monoclinic GdLi3I3Br3 (Cm) was studied in r2SCAN+rVV10 (remark: the magnetic order is undecided), where its total spin moment per formula unit equals 7.0 μB.
Co4AgCu (Amm2) was studied in SOGGA (remark: another spin order may be lower), where its total spin moment per formula unit equals 6.88 μB.
Within r2SCAN+rVV10, CsCrBr3 (P63/mmc) is found to have a total spin moment per formula unit of 0.00 μB.
Within r2SCAN, tetragonal AlKTe2 (I-4m2) is found to have a total spin moment per formula unit of 0.00 μB.
Within r2SCAN+rVV10, monoclinic Ir2RhNi2 (C2/m) is found to have a total spin moment per formula unit of 0.00 μB.
Within PBE, hexagonal V2BAs (P63/mmc) is found to have a total spin moment per formula unit of 0.00 μB.
orthorhombic PdCoFe6 (Amm2) was studied in PBE (remark: another spin order may be lower), where its total spin moment per formula unit equals 17.70 μB.
schmitterite (UTeO5) (Pbcm) was studied in HSE06+D3, where its total spin moment per formula unit equals 0.00 μB.
tetragonal Cu2LuBS4 (I-42m) was studied in HSEsol, where its total spin moment per formula unit equals 0.00 μB.
Within r2SCAN, monoclinic Sc8C5 (C2/m) is found to have a total spin moment per formula unit of 0.00 μB.
rhombohedral Sc2Pd2Se3 (R-3m) was studied in r2SCAN, where its total spin moment per formula unit equals 0.00 μB.
Within rev-vdW-DF2+U, tetragonal Pu3Si2 (P4/mbm) (remark: another spin order may be lower) is found to have a total spin moment per formula unit of 16.06 μB.
Within LC-ωPBE, rhombohedral GdKSSe (R3m) (remark: other calculations of this phase find no net moment) is found to have a total spin moment per formula unit of 7.0 μB.
hexagonal FeCrGe (P-62m) was studied in PBEsol (remark: other calculations of this phase find no net moment), where its total spin moment per formula unit equals 2.76 μB.
Within r2SCAN0, rhombohedral Rh8Ga7BiF48 (R-3) is found to have a total spin moment per formula unit of 0.00 μB.
Within r2SCAN, orthorhombic Ir2CoMo (Cmcm) is found to have a total spin moment per formula unit of 0.00 μB.